First-principles data

## NaTlCrO4 (space group P21/m)
r²SCAN results
average net Bader charge per Na atom: 0.90 e
average net Bader charge per Tl atom: 0.85 e
average net Bader charge per Cr atom: 2.15 e
average net Bader charge per O atom: -0.98 e

## Ag3TeF8 (space group C222)
HSE06 results
size of the largest magnetic moment inside any silver atomic sphere: 0.52 Bohr magnetons
size of the largest magnetic moment inside any fluorine atomic sphere: 0.14 Bohr magnetons

## Mg5S4Te (space group No. 119)
PBE0-1/3 results
theoretical lowest direct band-gap energy E_dir: 4.055 eV
Voigt–Reuss–Hill shear modulus: 18.84 GPa
Hill-averaged Young's modulus: 50.75 GPa
elastic modulus C11: 89.14 GPa
elastic modulus C12: 31.59 GPa
elastic modulus C13: 48.29 GPa

## TcFe3O6 (space group No. 155)
r2SCAN+U results
magnetic moment per atom: 0.00 μ_B/atom